DFT results

crystal & space group & system & functional & remark & result & observed \\
\hline
AlB2-type YSi$_{2}$(11$\bar{2}$0) deposited on bcc Ta(111) & - & - & r²SCAN+rVV10 & - & work of separation 3.32 J/m²; shortest distance across 2.63 Å; contact potential -0.09 eV & - \\
57R-SiC & R3m & (01-12) surface, ending in C (out of Si4C4) over SiC (out of Si3C3), half a plane of Si4C4, half a plane of Si4C4, Si4C4, Si3C3 (out of Si4C4) and Si3C3, from the bulk band edges & HSE06 & - & surface electron affinity 3.55 eV & SiC (4H, P63mc): surface electron affinity = 3.55 eV \\
tetragonal GePb$_{3}$ & I$\bar{4}$2d & - & WC & doubtful: it includes the strain energy of another functional's geometry & energy of formation 0.30 eV per atom & - \\
hexagonal Hg & P6/mmm & - & r2SCAN & - & absorption of a small sphere in water (400 to 700 nm) 9.3 μm²/μm³; absorption of a small sphere in water (700 to 1350 nm) 4.9 μm²/μm³ & - \\
rhombohedral Cs$_{2}$LiMo$_{3}$F$_{12}$ (cesium lithium molybdenum fluoride) & R$\bar{3}$m & - & r²SCAN+U & - & other spins edge below the valence band top 2.68 eV; other spins edge above the conduction band bottom 0.02 eV & - \\
CdP2 & R3m & - & rSCAN & - & density of states within about 0.2 eV of the Fermi level 0.106 states/eV per atom & - \\
orthorhombic ZnMn$_{2}$F$_{6}$ (zinc manganese fluoride) & Pnnm & - & r²SCAN+U & - & energy above hull 32 meV/atom; density 4.00 g/cm³ & - \\
hexagonal Na$_{2}$ReO$_{3}$ (sodium rhenium oxide) & P6$_{3}$/mcm & evaluated at temperature T = 300 K & r2SCAN & - & cubic forces at classical thermal displacements percent of harmonic 16; four phonon percent of heat carrying phonons scattering 12; tunnelling percent of conductivity 8 & - \\